{"compound": "Au4FePd5", "space_group": "P4/mmm", "method": "r2SCAN", "largest on-site spin moment (sphere-integrated) [μ_B]": 3.44}
{"compound": "CrTe8Ti3", "space_group": "R-3m", "method": "r²SCAN+rVV10", "largest on-site spin moment (sphere-integrated) [μ_B]": 2.99}
{"compound": "Nb2O12Y5", "space_group": "C2/m", "method": "r2SCAN", "largest on-site spin moment (sphere-integrated) [μ_B]": 0.18}
{"compound": "Co2In5Sr", "space_group": "Immm", "method": "r2SCAN", "largest on-site spin moment (sphere-integrated) [μ_B]": 1.54}
{"compound": "Cu4MgTi", "space_group": "P4/mmm", "method": "r2SCAN", "largest on-site spin moment (sphere-integrated) [μ_B]": 0.39}
{"compound": "MnSi2Zr", "space_group": "Immm", "method": "r2SCAN", "largest on-site spin moment (sphere-integrated) [μ_B]": 2.45, "min E(other magnetic orders) − min E(altermagnetic orders) [meV per magnetic atom]": -22}
{"compound": "Ba2CaIrO6", "space_group": "Fm-3m", "method": "r2SCAN", "largest on-site spin moment (sphere-integrated) [μ_B]": 1.14}
{"compound": "cobalt carbonate", "space_group": "Cmcm", "method": "r²SCAN+U", "largest on-site spin moment (sphere-integrated) [μ_B]": 2.64, "avg. spin splitting (VBM − 1 eV to VBM) [eV]": 0.045, "avg. spin splitting (CBM to CBM + 1 eV) [eV]": 0.012, "min E(other magnetic orders) − min E(altermagnetic orders) [meV per magnetic atom]": 3.3}
{"compound": "CdCoGe2O6", "space_group": "C2/c", "method": "r²SCAN+U", "largest on-site spin moment (sphere-integrated) [μ_B]": 2.63}
{"compound": "Ta2Mn3Si", "space_group": "P63/mmc", "method": "r2SCAN", "largest on-site spin moment (sphere-integrated) [μ_B]": 2.00, "min E(other magnetic orders) − min E(altermagnetic orders) [meV per magnetic atom]": -39}
{"compound": "RuSb2Ti6", "space_group": "P-62m", "method": "r2SCAN", "largest on-site spin moment (sphere-integrated) [μ_B]": 0.35}
{"compound": "Bi4MnS7", "space_group": "C2/m", "method": "r²SCAN+rVV10", "largest on-site spin moment (sphere-integrated) [μ_B]": 4.27}